CaMg5As4 (P-3m1), at 300 K by r2SCAN meta-GGA → phonon frequency below which 50% of the heat is carried for a grain size of 100 nm 85 cm⁻¹, phonon frequency below which 90% of the heat is carried for a grain size of 100 nm 184 cm⁻¹
ScGaTeO6 (P-31c), at 300 K by r2SCAN meta-GGA → phonon frequency below which 50% of the heat is carried for a grain size of 100 nm 105 cm⁻¹, phonon frequency below which 90% of the heat is carried for a grain size of 100 nm 272 cm⁻¹
cubic barium strontium gold antimonide BaSrAuSb (No. 216) by MS2 → E_f -0.89 eV per atom
orthorhombic Pd4Au3In4 intermetallic (No. 71) by r2SCAN meta-GGA → mean Pd Bader volume 17.6 Å3, mean Au Bader volume 21.4 Å3, mean In Bader volume 16.8 Å3